Within r2SCAN+rVV10, SrCa2Te3 in Immm (at 300 K) is found to have a lattice component of thermal conductivity (κl) of 7.1 W m-1 K-1, an isotopically pure lattice thermal conductivity of 7.2 W m-1 K-1, a lattice thermal conductivity at a crystallite size of 100 nm of 4.1 W m-1 K-1, a lattice thermal diffusivity (D_lat) of 5.9 mm²/s, an isochoric heat capacity per unit volume of 1.19 MJ/(m³ K) and an anharmonic phonon line width in % of frequency (heat-capacity-weighted average) of 1.3.
Within r2SCAN+rVV10, LaScTe3 in Pnma (at 600 K) is found to have a lattice component of thermal conductivity (κl) of 0.67 W m-1 K-1, an isotopically pure lattice thermal conductivity of 0.67 W m-1 K-1, a lattice thermal conductivity at a crystallite size of 100 nm of 0.61 W m-1 K-1, a lattice thermal diffusivity (D_lat) of 0.52 mm²/s, an isochoric heat capacity per unit volume of 1.30 MJ/(m³ K) and an anharmonic phonon line width in % of frequency (heat-capacity-weighted average) of 4.7.
MgCd₂ZnO₄ in Imma, orthorhombic (300 K) was studied in DFT (r2SCAN), where its lattice component of thermal conductivity (κl) equals 5.0 W m-1 K-1, its isotopically pure lattice thermal conductivity equals 5.1 W m-1 K-1, its lattice thermal conductivity at a crystallite size of 100 nm equals 3.3 W m-1 K-1, its lattice thermal diffusivity (D_lat) equals 1.6 mm²/s, its isochoric heat capacity per unit volume equals 3.14 MJ/(m³ K) and its anharmonic phonon line width in % of frequency (heat-capacity-weighted average) equals 4.9.
Within DFT (r2SCAN), SrLa2SnO6 in R-3 (at 300 K) is found to have a lattice component of thermal conductivity (κl) of 3.1 W m-1 K-1, an isotopically pure lattice thermal conductivity of 3.2 W m-1 K-1, a lattice thermal conductivity at a crystallite size of 100 nm of 2.2 W m-1 K-1, a lattice thermal diffusivity (D_lat) of 1.4 mm²/s, an isochoric heat capacity per unit volume of 2.21 MJ/(m³ K) and an anharmonic phonon line width in % of frequency (heat-capacity-weighted average) of 4.9.
Sb₂AsSe₂ in C2/m, monoclinic (600 K) was studied in r2SCAN+rVV10, where its lattice component of thermal conductivity (κl) equals 0.92 W m-1 K-1, its isotopically pure lattice thermal conductivity equals 0.92 W m-1 K-1, its lattice thermal conductivity at a crystallite size of 100 nm equals 0.77 W m-1 K-1, its lattice thermal diffusivity (D_lat) equals 0.60 mm²/s, its isochoric heat capacity per unit volume equals 1.54 MJ/(m³ K) and its anharmonic phonon line width in % of frequency (heat-capacity-weighted average) equals 7.9.
Within r2SCAN+U, MnInO3 in P63cm (at 300 K) is found to have a lattice component of thermal conductivity (κl) of 5.8 W m-1 K-1, an isotopically pure lattice thermal conductivity of 5.9 W m-1 K-1, a lattice thermal conductivity at a crystallite size of 100 nm of 4.0 W m-1 K-1, a lattice thermal diffusivity (D_lat) of 2.1 mm²/s, an isochoric heat capacity per unit volume of 2.79 MJ/(m³ K) and an anharmonic phonon line width in % of frequency (heat-capacity-weighted average) of 2.8.
Ca2InAlSe5 in Cmc21 (at 300 K) was studied in r2SCAN+rVV10, where its κL along a equals 1.8 W m-1 K-1, its lattice thermal conductivity along the b axis equals 0.54 W m-1 K-1 and its c-axis lattice thermal conductivity equals 0.69 W m-1 K-1.
Within DFT (r2SCAN), boron subarsenide (B₆As) (300 K) is found to have a κL along a of 150 W m-1 K-1, a lattice thermal conductivity along the b axis of 150 W m-1 K-1 and a c-axis lattice thermal conductivity of 120 W m-1 K-1. Experiment gives B6As (R-3m) a thermal conductivity of 120 W/(m K) (single crystal, 298 K) and a thermal conductivity of 1.2 W/(cm K), or 120 W/(m K) (rhombohedral).
Within DFT (r2SCAN), BaCuV2O7 in Pnma (at 600 K) is found to have a κL along a of 0.95 W m-1 K-1, a lattice thermal conductivity along the b axis of 2.2 W m-1 K-1 and a c-axis lattice thermal conductivity of 1.7 W m-1 K-1.
VPt in P4/mmm (at 600 K) was studied in DFT (r2SCAN) (remark: metallic, and in good metals electrons carry most of the heat; by r2SCAN, their part is 56 W/(m K) at 300 K; the lattice part leaves out scattering by electrons, so may be too high), where its lattice component of thermal conductivity (κl) equals 9.1 W m-1 K-1, its isotopically pure lattice thermal conductivity equals 9.1 W m-1 K-1, its lattice thermal conductivity at a crystallite size of 100 nm equals 7.0 W m-1 K-1, its lattice thermal diffusivity (D_lat) equals 3.2 mm²/s, its isochoric heat capacity per unit volume equals 2.87 MJ/(m³ K) and its anharmonic phonon line width in % of frequency (heat-capacity-weighted average) equals 1.9.
Ca₂MnSbO₆ in P-1, triclinic (600 K) was studied in r2SCAN+U, where its lattice component of thermal conductivity (κl) equals 3.0 W m-1 K-1, its isotopically pure lattice thermal conductivity equals 3.0 W m-1 K-1, its lattice thermal conductivity at a crystallite size of 100 nm equals 2.6 W m-1 K-1, its lattice thermal diffusivity (D_lat) equals 0.91 mm²/s, its isochoric heat capacity per unit volume equals 3.29 MJ/(m³ K) and its anharmonic phonon line width in % of frequency (heat-capacity-weighted average) equals 4.7.
Sr₂FePdO₆ in R-3, rhombohedral (300 K) was studied in r2SCAN+U (remark: These force constants put the top of the spectrum at 605 cm⁻¹, where frozen waves give 657, so the fit is doubtful; metallic, and in good metals electrons carry most of the heat; the lattice part leaves out scattering by electrons, so may be too high), where its lattice component of thermal conductivity (κl) equals 1.6 W m-1 K-1, its isotopically pure lattice thermal conductivity equals 1.6 W m-1 K-1, its lattice thermal conductivity at a crystallite size of 100 nm equals 1.5 W m-1 K-1, its lattice thermal diffusivity (D_lat) equals 0.55 mm²/s, its isochoric heat capacity per unit volume equals 2.88 MJ/(m³ K) and its anharmonic phonon line width in % of frequency (heat-capacity-weighted average) equals 6.6.
CuBSeS in Cc (at 600 K) was studied in DFT (r2SCAN), where its lattice component of thermal conductivity (κl) equals 3.7 W m-1 K-1, its isotopically pure lattice thermal conductivity equals 3.8 W m-1 K-1, its lattice thermal conductivity at a crystallite size of 100 nm equals 2.3 W m-1 K-1, its lattice thermal diffusivity (D_lat) equals 1.5 mm²/s, its isochoric heat capacity per unit volume equals 2.54 MJ/(m³ K) and its anharmonic phonon line width in % of frequency (heat-capacity-weighted average) equals 3.6.
NiMn₂Ti₃(PO₄)₆ in R3, rhombohedral (300 K) was studied in r2SCAN+U, where its κL along a equals 2.4 W m-1 K-1, its lattice thermal conductivity along the b axis equals 2.4 W m-1 K-1 and its c-axis lattice thermal conductivity equals 2.1 W m-1 K-1.
Ba₅B₄TeO₁₄ in P4/mnc, tetragonal (300 K) was studied in DFT (r2SCAN), where its κL along a equals 0.91 W m-1 K-1, its lattice thermal conductivity along the b axis equals 0.91 W m-1 K-1 and its c-axis lattice thermal conductivity equals 0.73 W m-1 K-1.
Ru₂HfSi in Fm-3m, cubic (300 K) was studied in DFT (r2SCAN), where its lattice component of thermal conductivity (κl) equals 16 W m-1 K-1, its isotopically pure lattice thermal conductivity equals 18 W m-1 K-1, its lattice thermal conductivity at a crystallite size of 100 nm equals 11 W m-1 K-1, its lattice thermal diffusivity (D_lat) equals 6.2 mm²/s, its isochoric heat capacity per unit volume equals 2.62 MJ/(m³ K) and its anharmonic phonon line width in % of frequency (heat-capacity-weighted average) equals 0.56.
Within DFT (r2SCAN), Hf₅Si₃ in P6₃/mcm, hexagonal (600 K) (remark: metallic, and in good metals electrons carry most of the heat; by r2SCAN, their part is 20 W/(m K) at 300 K; the lattice part leaves out scattering by electrons, so may be too high) is found to have a κL along a of 6.2 W m-1 K-1, a lattice thermal conductivity along the b axis of 6.2 W m-1 K-1 and a c-axis lattice thermal conductivity of 13 W m-1 K-1.
calcium thioaluminate (CaAl₂S₄) in Pnma, orthorhombic (300 K) was studied in DFT (r2SCAN), where its lattice component of thermal conductivity (κl) equals 3.8 W m-1 K-1, its isotopically pure lattice thermal conductivity equals 3.8 W m-1 K-1, its lattice thermal conductivity at a crystallite size of 100 nm equals 2.6 W m-1 K-1, its lattice thermal diffusivity (D_lat) equals 2.3 mm²/s, its isochoric heat capacity per unit volume equals 1.67 MJ/(m³ K) and its anharmonic phonon line width in % of frequency (heat-capacity-weighted average) equals 2.0.
Within DFT (r2SCAN), YCuZrS₄ in Imma, orthorhombic (300 K) is found to have a lattice component of thermal conductivity (κl) of 2.9 W m-1 K-1, an isotopically pure lattice thermal conductivity of 2.9 W m-1 K-1, a lattice thermal conductivity at a crystallite size of 100 nm of 1.8 W m-1 K-1, a lattice thermal diffusivity (D_lat) of 1.6 mm²/s, an isochoric heat capacity per unit volume of 1.75 MJ/(m³ K) and an anharmonic phonon line width in % of frequency (heat-capacity-weighted average) of 3.6.
SrSi(BO₃)₂ in R-3, rhombohedral (300 K) was studied in DFT (r2SCAN), where its lattice component of thermal conductivity (κl) equals 11 W m-1 K-1, its isotopically pure lattice thermal conductivity equals 12 W m-1 K-1, its lattice thermal conductivity at a crystallite size of 100 nm equals 7.6 W m-1 K-1, its lattice thermal diffusivity (D_lat) equals 4.8 mm²/s, its isochoric heat capacity per unit volume equals 2.39 MJ/(m³ K) and its anharmonic phonon line width in % of frequency (heat-capacity-weighted average) equals 1.3.
RuBi₄I₂ in I4/m, tetragonal (300 K) was studied in r2SCAN+rVV10, where its lattice component of thermal conductivity (κl) equals 0.92 W m-1 K-1, its isotopically pure lattice thermal conductivity equals 0.93 W m-1 K-1, its lattice thermal conductivity at a crystallite size of 100 nm equals 0.71 W m-1 K-1, its lattice thermal diffusivity (D_lat) equals 0.78 mm²/s, its isochoric heat capacity per unit volume equals 1.18 MJ/(m³ K) and its anharmonic phonon line width in % of frequency (heat-capacity-weighted average) equals 2.7.
Within DFT (r2SCAN), Nb2Co2AlSb in I-42d (at 300 K) is found to have a lattice component of thermal conductivity (κl) of 17 W m-1 K-1, an isotopically pure lattice thermal conductivity of 17 W m-1 K-1, a lattice thermal conductivity at a crystallite size of 100 nm of 9.4 W m-1 K-1, a lattice thermal diffusivity (D_lat) of 7.3 mm²/s, an isochoric heat capacity per unit volume of 2.27 MJ/(m³ K) and an anharmonic phonon line width in % of frequency (heat-capacity-weighted average) of 0.50.
Within DFT (r2SCAN), Ca₅In₂P₆ in Pbam, orthorhombic (600 K) is found to have a lattice component of thermal conductivity (κl) of 1.5 W m-1 K-1, an isotopically pure lattice thermal conductivity of 1.5 W m-1 K-1, a lattice thermal conductivity at a crystallite size of 100 nm of 1.2 W m-1 K-1, a lattice thermal diffusivity (D_lat) of 0.87 mm²/s, an isochoric heat capacity per unit volume of 1.73 MJ/(m³ K) and an anharmonic phonon line width in % of frequency (heat-capacity-weighted average) of 4.1.
BaLa2Ta2N6 in I4/mmm (at 300 K) was studied in DFT (r2SCAN), where its lattice component of thermal conductivity (κl) equals 5.4 W m-1 K-1, its isotopically pure lattice thermal conductivity equals 5.4 W m-1 K-1, its lattice thermal conductivity at a crystallite size of 100 nm equals 4.3 W m-1 K-1, its lattice thermal diffusivity (D_lat) equals 2.6 mm²/s, its isochoric heat capacity per unit volume equals 2.09 MJ/(m³ K) and its anharmonic phonon line width in % of frequency (heat-capacity-weighted average) equals 3.0.